At the r2SCAN+rVV10 level, CsTlTcBr6 (No. 5) shows an electron effective mass along a of 6.5 m_e. At the r2SCAN+rVV10 and r2SCAN level, Cs4SnO4 (No. 14) shows a Froehlich coupling parameter of the electron polaron of 2.92, a polaron binding energy for electrons of 92 meV, an electron polaron effective mass of 0.69 m_e and an effective longitudinal optical phonon frequency of 30 meV. At the r2SCAN meta-GGA level, Ba3Y2F12 (No. 127) shows a vibrational free energy F_vib at T = 50 K of 41 meV/atom, a vibrational free energy F_vib at T = 100 K of 37 meV/atom, a vibrational free energy F_vib at T = 200 K of 22 meV/atom, a vibrational free energy F_vib at T = 298 K of -4 meV/atom, a vibrational free energy F_vib at T = 600 K of -123 meV/atom and a vibrational free energy F_vib at T = 1000 K of -340 meV/atom. According to HSE06 hybrid DFT, CaFe3Ti4O12 (No. 204) has an ε∞ of 5.78, a refraction index of 2.40, a double refraction of 0.000, an electronic zero-frequency reflectivity R(0) of 0.170 and an αe of 30.7 Å³ per formula unit. At the r2SCAN meta-GGA level, a film of Pd2Si on CdTe(001) shows an interfacial energy σ of 0.88 J/m^2. According to r2SCAN meta-GGA, Er3NiSi3 (No. 12) has a bulk modulus of 107 GPa. According to r2SCAN+U, V3O4F2 (No. 2) has a volume of 10.7 Å³/atom. At the DFT (PBEsol) level, VZn3 (No. 194) shows a lowest zone-center optical phonon frequency (negative if imaginary) of 109.6 cm⁻¹. According to r2SCAN meta-GGA, WHfVO6 (P312) (remark: not the ground state) has a ΔEf of -2.78 eV/atom. According to r2SCAN meta-GGA, AgInGa (No. 69) has a calculated density of 7.95 g/cc, a decomposition energy (negative if stable) of 99 meV/atom, an E_coh of 2.64 eV/atom and a total DOS at the Fermi energy of 0.38 per eV per atom. At the r2SCAN meta-GGA level, TiTaZn2 (No. 123) shows a ρλ along the worst axis of 21.9 ×10⁻¹⁶ Ω m² and a current spin polarization of 1 %. According to DFT (PBEsol), Au2SnS2Se (No. 36) (remark: doubtful) has an a-axis length of 11.60 Å.